First-principles data

Task: estimate the PBE result for Ba2ZnSb2 in Ibam.
Answer: unit cell volume (Z = 4) 735.5 Å³ and volume per atom 36.78 Å³

Q: What does SevenNet-l3i5 (machine-learned potential) give for PdAuCu in I4mm?
A: The volume of the unit cell (6 atoms) is 90.23 Å³.

Task: estimate the PBEsol result for Ag3ZnIn8 in Pm-3m.
Answer: cell volume V 278.9 Å³, number of formula units Z 1 and volume per atom 23.25 Å³

Q: What does PBEsol give for ThOs2Si2 in I4/mmm?
A: The unit cell volume is 170.8 Å³, the number of atoms in the cell is 10 and the volume per atom is 17.08 Å³.

Q: What does HSE06 give for ReTl2Cl6 in Fm-3m (remark: not the ground state)?
A: The unit cell volume is 1022 Å³, the number of atoms in the cell is 36 and the volume per atom is 28.38 Å³.

Q: What does r2SCAN give for ThCeN2 in R-3m?
A: The conventional cell volume (hexagonal axes) is 205.0 Å³, the number of formula units Z is 3 and the volume per atom is 17.08 Å³.

Q: What does r2SCAN+U give for Cu5MgO8 in I-4m2?
A: The conventional cell volume (Z = 2) is 282.0 Å³.

Q: What does r2SCAN+rVV10 give for GaZn2Se3Br in P1?
A: The unit cell volume (Z = 2) is 341.6 Å³ and the volume per atom is 24.40 Å³.

Q: What does PBEsol give for Al4Cu in R-3m?
A: The unit cell volume (hexagonal axes, 15 atoms) is 225.4 Å³.

Q: What does r2SCAN+rVV10 give for B2AsP in Cmmm?
A: The cell volume V (16 atoms) is 212.5 Å³ and the volume per atom is 13.28 Å³.

Q: What does PBEsol+D3 give for Zn5S2Se3 in Imm2?
A: The unit cell volume is 419.0 Å³ and the number of formula units Z is 2.

Task: estimate the r2SCAN result for Ni16Y6Si7 in Fm-3m.
Answer: volume of the conventional unit cell (116 atoms) 1598 Å³ and volume per atom 13.78 Å³